cubic SrIrAs (P213) by r2SCAN meta-GGA -> compression modulus 92 GPa
orthorhombic Sr3ScAs3 (Pnma) by r²SCAN+rVV10 -> compression modulus 43 GPa
monoclinic Sr7Ga16CrTe16Se16 (P2) by r2SCAN meta-GGA -> compression modulus 28 GPa
La3YNi4O10 (Pm) by PET-MAD-S 1.6 (machine-learned potential) -> compression modulus 135 GPa
tetragonal CaTa2Ir2 (I4/mmm) by r2SCAN meta-GGA -> compression modulus 163 GPa
hexagonal Ti10Si3Sb3 (P-62m) by r2SCAN meta-GGA -> compression modulus 129 GPa
sodium sulfate-III by r2SCAN meta-GGA -> compression modulus 49 GPa; vs experiment: Na2SO4 (thenardite, Fddd): bulk modulus 43.4 GPa (single crystal, 298 K, adiabatic)
tetragonal Ho2Re3Si5 (P4/mnc) by r2SCAN meta-GGA -> compression modulus 179 GPa
tetragonal In5SbTe4 (I4/mmm) by r²SCAN+rVV10 -> compression modulus 52 GPa
rhombohedral NiVF6 (R-3) by DFT (PBEsol) (remark: not the ground state) -> compression modulus 27 GPa
Pt2InSn (P-6m2) by r2SCAN meta-GGA -> compression modulus 139 GPa
rhombohedral Pd4Ag3Zn (R-3m) by DFT (PBEsol) -> compression modulus 158 GPa
monoclinic Tl4HgZn5Te8 (C2) by r2SCAN meta-GGA -> compression modulus 31 GPa
tetragonal LaYIn6 (P4/mmm) by r2SCAN meta-GGA -> compression modulus 58 GPa
monoclinic Ca2AgAl (P21/m) by r2SCAN meta-GGA -> compression modulus 36 GPa
trigonal MgScSe2 (P-3m1) by r2SCAN meta-GGA -> compression modulus 76 GPa
tetragonal ScNiPt4Ga2 (P4/mmm) by r2SCAN meta-GGA -> compression modulus 197 GPa
TiSn2 (Fddd) by r2SCAN meta-GGA -> compression modulus 72 GPa
hexagonal Sc5Ge3 (P63/mcm) by r2SCAN meta-GGA -> compression modulus 91 GPa
rhombohedral MgCdFe4O8 (R3m) by r²SCAN+U -> compression modulus 172 GPa
Sc2Pd4GaAl (P4/mmm) by r2SCAN meta-GGA -> compression modulus 142 GPa
rock-salt thorium monocarbide (Fm-3m) by r²SCAN+rVV10 -> compression modulus 141 GPa; vs experiment: bulk modulus 109 GPa
monoclinic SrLaAgTe3 (P21/m) by DFT (PBEsol) -> compression modulus 38 GPa
hexagonal YRuP (P-62m) by PET-OMat-S (machine-learned potential) -> compression modulus 136 GPa
SrMgAgBi (F-43m) by PET-OMAD-S (machine-learned potential) -> compression modulus 40 GPa
monoclinic ZrSn2S5Se (Cm) by rVV10 -> compression modulus 34 GPa
full-Heusler Ni2HfSn (Fm-3m) by r2SCAN meta-GGA -> compression modulus 170 GPa
orthorhombic Cu2ZnTi2Ta2O12 (Pnnn) by r²SCAN+U -> compression modulus 231 GPa
TiFe2Co (F-43m) by r2SCAN meta-GGA -> compression modulus 162 GPa
monoclinic Zn4TaNbN6 (C2) by HSE06 hybrid DFT -> compression modulus 165 GPa
cubic Pd2CuSb (Fm-3m) by r2SCAN meta-GGA -> compression modulus 142 GPa
trigonal CsGeO6Br (P312), in the CsGeO6I lattice by r2SCAN meta-GGA -> compression modulus 49 GPa